orthorhombic AlSiP3 [Pnma], free holes by r2SCAN+SOC (remark: The undoped crystal's own electrons and holes change the coefficient by 10 μV/K or more up to 10¹⁸ per cm³ at 600 K and up to 10¹⁹ at 900 K, and the second set's often at heavier doping and lower temperature too. Those values hang on the gap, and on giving electrons and holes the same relaxation time. r2SCAN usually makes a gap too narrow. HSE06 gives these bands a gap of 0.87 eV) => Seebeck coefficient at 900 K (doping 1e+18 per cm³) 14 μV/K, Seebeck coefficient at 900 K (doping 1e+19 per cm³) 322 μV/K, Seebeck coefficient at 900 K (doping 1e+20 per cm³) 232 μV/K, Seebeck coefficient at 900 K (doping 1e+21 per cm³) 58 μV/K
orthorhombic CaSr2P2 [Ibam] by r2SCAN+rVV10 => distance to the next valence band 0.11 eV